Compound; Symmetry; Functional; Js [T]; DOS spin polarization at EF [%]
pentlandite-type Co9Se8; -; r2SCAN; 0.023; 18
Ni5Rh6Cu; #71; r2SCAN; 0.78; -48